Simulation summary

r2SCAN+rVV10 with HSE06 band edges gives a vacancy on the sulfur sublattice in trigonal WSeS [P-3m1, No. 164] (Wyckoff position 2d (1/3, 2/3, 0.94)) a zero-phonon line energy E_ZPL for capture of a hole by the defect with charge -1 of 0.96 eV, a structural relaxation energy after a defect of charge -1 captures a hole of 0.10 eV, an average phonon energy ⟨ħω⟩ for hole trapping at a defect of charge -1 of 22 meV, a lower bound on the Huang–Rhys factor S for hole capture in charge state -1 of 4.3, a classical energy barrier for hole capture by multiphonon emission at charge -1 of 1.94 eV and a luminescence peak if a centre of charge -1 captures a hole radiatively of 0.87 eV.
DFT (PBEsol) predicts that trigonal Ta3ZrVN5 [P3m1, No. 156] (at the lattice parameters of Ta3NbVN5) has a mean density of states in a window of roughly ±0.2 eV centred on EF of 0.222 states/eV per atom.
r2SCAN with HSE06 band edges predicts that a vacancy on the germanium sublattice in monoclinic AgCuGeSe3 [Cc, No. 9] (remark: further charges may be stable) has a charge-state transition level (0/-2) referenced to the VBM of 0.42 eV and a charge-state transition level (0/-2) under the CBM of 0.03 eV.
r2SCAN meta-GGA gives monoclinic Ta2CoRhGe2 [Pm, No. 6] a Ta–Co nearest-neighbor distance of 2.42 Å, a Co–Ge nearest-neighbor distance of 2.43 Å and a Ta–Rh nearest-neighbor distance of 2.52 Å.
DFT (PBEsol) gives monoclinic Mg2HfZrN4 [P2/m, No. 10] a hole effective mass (harmonic mean over directions) of 0.470 mₑ, an arithmetic mean of the Voigt and Reuss shear moduli of 134.8 GPa, an isotropic Young's modulus in the Voigt–Reuss–Hill (VRH) scheme of 327.2 GPa, an isotropic Poisson ratio (VRH) of 0.213 and a polycrystalline P-wave velocity of 7.314 km s⁻¹.
r2SCAN meta-GGA gives trigonal AgScSe2 [P-3m1, No. 164] an electron band mass of 0.66 mₑ.
r2SCAN meta-GGA predicts that monoclinic YAgSeS [P2_1, No. 4] has a root-mean-square displacement of silver atoms along a at 298 K of 0.189 Å, an rms displacement u_rms of Ag along [010] at T = 298 K of 0.130 Å, an Ag c-axis RMS displacement at 298 K of 0.129 Å, a root-mean-square displacement of yttrium atoms along a at 298 K of 0.093 Å, an rms displacement u_rms of Y along [010] at T = 298 K of 0.097 Å and an Y c-axis RMS displacement at 298 K of 0.097 Å.
r2SCAN meta-GGA predicts that γ-LiAlSiO4 (temp. 600 K) has a lattice thermal conductivity along the a axis of 3.5 W/m-K, a lattice thermal conductivity κl in the b direction of 4.7 W/m-K and a lattice part of the thermal conductivity along c of 3.9 W/m-K.